DFT results

CoC4N2H4Cl2 (Cmmm), two-dimensional (2D) nanosheet, 1-layer-thick film by HSE06 => surface ionization energy 6.42 eV
Cs2NaCrBr6 (P-3m1) by r2SCAN+U+rVV10 shifted to the HSE06 gap => onset of direct absorption at 1 per μm 3.37 eV, theoretical onset above band gap 0.28 eV, onset of direct absorption at 10 per μm 3.48 eV, direct absorption at 589 nm 0.00 per μm, efficiency of an ideal solar cell 0.5 μm thick by direct absorption 1.8 %
In2AsN (P4/mmm) by HSE06 => lowest optical phonon at the zone centre (negative if imaginary) -202.7 cm⁻¹
pyrochlore Y2Zr2O7, n-type carriers by HSE06+SOC => Seebeck coefficient at 600 K (doping 1e+18 per cm³) -545 μV/K, Seebeck coefficient at 600 K (doping 1e+19 per cm³) -348 μV/K, Seebeck coefficient at 600 K (doping 1e+20 per cm³) -165 μV/K, Seebeck coefficient at 600 K (doping 1e+21 per cm³) -48 μV/K